1. In3Cd2ZnP3Se3 in Cm, No. 8: PET-MAD-S 1.6 (machine-learned potential) Hill shear modulus 24.42 GPa, Young's modulus (Voigt–Reuss–Hill average) 64.28 GPa, highest Γ-point phonon frequency of the simulation cell 340.4 1/cm, ΔH_mix relative to CdInPSe (R3m) and ZnInPSe (R3m) -1.676 meV atom⁻¹, Poisson's ratio νH in the Hill approximation 0.316, polycrystalline longitudinal elastic wave velocity vl 4.220 km s⁻¹
2. Ti2Pt2GeSi in R3m: PET-OMat-S (machine-learned potential) Hill shear modulus 62.95 GPa, Young's modulus (Voigt–Reuss–Hill average) 166.7 GPa, elastic stiffness c11 254.1 GPa, elastic stiffness c12 117.1 GPa, elastic stiffness c13 103.2 GPa, elastic stiffness c33 266.8 GPa
3. Mn3Ga in Pm-3m: r2SCAN meta-GGA (remark: doubtful: the cell is unstable against strain in DFT) Hill shear modulus 64.46 GPa, Young's modulus (Voigt–Reuss–Hill average) 161.1 GPa, elastic stiffness c11 164.8 GPa, elastic stiffness c12 78.41 GPa, elastic stiffness c44 84.30 GPa, Poisson's ratio νH in the Hill approximation 0.250
4. Pb2SrK2Se4 in C2/m, No. 12: SevenNet-l3i5 (machine-learned potential) Hill shear modulus 4.61 GPa, Young's modulus (Voigt–Reuss–Hill average) 12.65 GPa, Poisson's ratio νH in the Hill approximation 0.373, polycrystalline longitudinal elastic wave velocity vl 2.199 km s⁻¹, polycrystalline transverse sound velocity 0.990 km s⁻¹, Debye temperature derived from elastic moduli 101.5 K
5. AlPbBa2 in R3m, No. 160: PET-OMat-S (machine-learned potential) Hill shear modulus 6.05 GPa, Young's modulus (Voigt–Reuss–Hill average) 15.87 GPa, elastic stiffness c11 32.96 GPa, elastic stiffness c12 9.24 GPa, elastic stiffness c13 7.79 GPa, elastic stiffness c33 17.19 GPa
6. MgHgSn2P4 in I-4: PET-OMAD-S (machine-learned potential) Hill shear modulus 28.94 GPa, Young's modulus (Voigt–Reuss–Hill average) 74.96 GPa, elastic stiffness c11 84.96 GPa, elastic stiffness c12 48.76 GPa, elastic stiffness c13 48.71 GPa, elastic stiffness c33 87.19 GPa
7. HgPb2Se2Te in Cm, No. 8: r2SCAN meta-GGA Hill shear modulus 14.80 GPa, Young's modulus (Voigt–Reuss–Hill average) 37.66 GPa, Poisson's ratio νH in the Hill approximation 0.272, polycrystalline longitudinal elastic wave velocity vl 2.433 km s⁻¹, polycrystalline transverse sound velocity 1.361 km s⁻¹
8. K2Na2PoSe in P4/nmm: DFT (PBEsol) Hill shear modulus 9.72 GPa, Young's modulus (Voigt–Reuss–Hill average) 24.82 GPa, elastic stiffness c11 33.83 GPa, elastic stiffness c12 5.80 GPa, elastic stiffness c13 14.25 GPa